When Hf4RhPd3 [Pm] is calculated with r²SCAN, the mean net atomic charge of Hf from Bader analysis is 1.64 e, the mean net atomic charge of Rh from Bader analysis is -1.79 e and the mean net atomic charge of Pd from Bader analysis is -1.59 e.

We ran r²SCAN on Cu5S4 [I-42m] and found that its mean net atomic charge of Cu from Bader analysis is 0.60 e and its mean net atomic charge of S from Bader analysis is -0.75 e.

When YW4O12 [Fmmm] is calculated with r²SCAN+U, the mean net atomic charge of Y from Bader analysis is 2.26 e, the mean net atomic charge of W from Bader analysis is 3.02 e and the mean net atomic charge of O from Bader analysis is -1.19 e.

When LaY2Se4 [Cmcm] is calculated with r²SCAN+rVV10, the mean net atomic charge of La from Bader analysis is 1.77 e, the mean net atomic charge of Y from Bader analysis is 1.87 e and the mean net atomic charge of Se from Bader analysis is -1.38 e.

We ran r²SCAN+rVV10 on Rb3P2Cl9 [P-3m1] and found that its mean net atomic charge of Rb from Bader analysis is 0.88 e, its mean net atomic charge of P from Bader analysis is 1.26 e and its mean net atomic charge of Cl from Bader analysis is -0.57 e.

When AgNiS4 [P2/c] is calculated with r²SCAN, the mean net atomic charge of Ag from Bader analysis is 0.52 e, the mean net atomic charge of Ni from Bader analysis is 0.62 e and the mean net atomic charge of S from Bader analysis is -0.28 e.

We ran r²SCAN on Hf3Mn2Co [Pmmm] and found that its mean net atomic charge of Hf from Bader analysis is 1.15 e, its mean net atomic charge of Mn from Bader analysis is -1.07 e and its mean net atomic charge of Co from Bader analysis is -1.31 e.

We ran r²SCAN+rVV10 on C9H19O4PSi [P2_1] and found that its mean net atomic charge of H from Bader analysis is 0.07 e, its mean net atomic charge of Si from Bader analysis is 2.96 e, its mean net atomic charge of P from Bader analysis is 3.53 e and its mean net atomic charge of O from Bader analysis is -1.36 e.

We ran r²SCAN+rVV10 on Cs4Pr6OsI13 [C2/m] and found that its mean net atomic charge of Cs from Bader analysis is 0.84 e, its mean net atomic charge of Pr from Bader analysis is 1.55 e, its mean net atomic charge of Os from Bader analysis is -2.83 e and its mean net atomic charge of I from Bader analysis is -0.75 e.

We ran r²SCAN on Rb2Cr3As3 [Amm2] and found that its mean net atomic charge of Rb from Bader analysis is 0.76 e, its mean net atomic charge of Cr from Bader analysis is 0.69 e and its mean net atomic charge of As from Bader analysis is -1.20 e.

When Al2PuCmO6 [Cm] is calculated with r²SCAN+U, the mean net atomic charge of Al from Bader analysis is 2.60 e, the mean net atomic charge of Pu from Bader analysis is 2.12 e, the average QTAIM charge on Cm is 2.11 e and the mean net atomic charge of O from Bader analysis is -1.57 e.

We ran r²SCAN+rVV10 on K2NaMgBr5 [Cmc2_1] and found that its mean net atomic charge of K from Bader analysis is 0.85 e, its mean net atomic charge of Na from Bader analysis is 0.87 e, its mean net atomic charge of Mg from Bader analysis is 1.70 e and its mean net atomic charge of Br from Bader analysis is -0.85 e.

When BaZr4N6 [Cmcm] is calculated with r²SCAN, the mean net atomic charge of Ba from Bader analysis is 1.40 e, the mean net atomic charge of Zr from Bader analysis is 2.31 e and the mean net atomic charge of N from Bader analysis is -1.77 e.

We ran r²SCAN on Pd4Cu3Ag2 [C2/m] and found that its mean net atomic charge of Pd from Bader analysis is -0.21 e, its mean net atomic charge of Cu from Bader analysis is 0.24 e and its mean net atomic charge of Ag from Bader analysis is 0.06 e.

When Tl4PdP2S8 [P-1] is calculated with r²SCAN+rVV10, the mean net atomic charge of Tl from Bader analysis is 0.64 e, the mean net atomic charge of Pd from Bader analysis is 0.34 e, the mean net atomic charge of P from Bader analysis is 1.59 e and the mean net atomic charge of S from Bader analysis is -0.76 e.

When SrLaRh2Al4 [Amm2] is calculated with r²SCAN, the mean net atomic charge of Sr from Bader analysis is 1.31 e, the mean net atomic charge of La from Bader analysis is 1.38 e, the mean net atomic charge of Rh from Bader analysis is -3.39 e and the mean net atomic charge of Al from Bader analysis is 1.02 e.